* triclinic C8H18Cl4Si2 (No. 2): r²SCAN+rVV10 phonon free energy F_ph(50 K) 214 meV per atom, phonon free energy F_ph(100 K) 212 meV per atom, phonon free energy F_ph(200 K) 205 meV per atom, phonon free energy F_ph(298 K) 193 meV per atom, phonon free energy F_ph(600 K) 138 meV per atom, phonon free energy F_ph(1000 K) 27 meV per atom
* cubic V2MoCr (No. 216), +3% biaxial strain parallel to (001), zero out-of-plane strain: HSE lowest ω_opt(Γ) (< 0 if imaginary) 219.8 cm⁻¹